Task: estimate the DFT-r2SCAN result for MgGaAlO₄ in P4₁22.
Answer: strongest infrared line 388 cm-1, strongest infrared line's intensity 953 km/mol, total infrared intensity 4613 km/mol and highest polar longitudinal frequency 785 cm-1

Task: estimate the r2SCAN+U and HSE06 result for Ni₂MnSnO₆ in R3.
Answer: strongest infrared line 491 cm-1, strongest infrared line's intensity 2038 km/mol, total infrared intensity 7876 km/mol and highest polar longitudinal frequency 709 cm-1

Q: What does r2SCAN+rVV10 and HSE06 give for BaSrMnSe3 in Pnma?
A: The strongest infrared line is 125 cm-1, the strongest infrared line's intensity is 201 km/mol, the total infrared intensity is 1092 km/mol and the highest polar longitudinal frequency is 251 cm-1.

Task: estimate the DFT-r2SCAN result for P₂Se₂O₉ in Cc.
Answer: strongest infrared line 925 cm-1, strongest infrared line's intensity 2580 km/mol, total infrared intensity 17261 km/mol and highest polar longitudinal frequency 1210 cm-1

Q: What does DFT-r2SCAN give for YAg(CO₃)₂ in C2/c?
A: The strongest infrared line is 1360 cm-1, the strongest infrared line's intensity is 2820 km/mol, the total infrared intensity is 8215 km/mol and the highest polar longitudinal frequency is 1631 cm-1.

Q: What does DFT-r2SCAN give for B1 MgSe?
A: The strongest infrared line is 182 cm-1, the strongest infrared line's intensity is 921 km/mol, the total infrared intensity is 921 km/mol and the highest polar longitudinal frequency is 314 cm-1.

Task: estimate the DFT-r2SCAN result for AgAlS2 in P3m1.
Answer: strongest infrared line 318 cm-1, strongest infrared line's intensity 1262 km/mol, total infrared intensity 2056 km/mol and highest polar longitudinal frequency 482 cm-1

Task: estimate the r2SCAN+U and HSE06 result for ZnCrRhO4 in Imma.
Answer: strongest infrared line 497 cm-1, strongest infrared line's intensity 1065 km/mol, total infrared intensity 3970 km/mol and highest polar longitudinal frequency 686 cm-1

Task: estimate the r2SCAN+U and HSE06 result for BaNiCr₂O₈ in R3̄.
Answer: strongest infrared line 905 cm-1, strongest infrared line's intensity 3934 km/mol, total infrared intensity 6595 km/mol and highest polar longitudinal frequency 990 cm-1

Task: estimate the DFT-r2SCAN result for Na₂MgSi₅O₁₂ clinopyroxene.
Answer: strongest infrared line 993 cm-1, strongest infrared line's intensity 2025 km/mol, total infrared intensity 14922 km/mol and highest polar longitudinal frequency 1193 cm-1

Q: What does r2SCAN+U and HSE06 give for BaSr₂CoO₅ in I4/mcm?
A: The strongest infrared line is 665 cm-1, the strongest infrared line's intensity is 993 km/mol, the total infrared intensity is 5395 km/mol and the highest polar longitudinal frequency is 746 cm-1.

Q: What does DFT-r2SCAN give for zircon-type LuVO4 in I41/amd?
A: The strongest infrared line is 799 cm-1, the strongest infrared line's intensity is 2851 km/mol, the total infrared intensity is 5544 km/mol and the highest polar longitudinal frequency is 972 cm-1.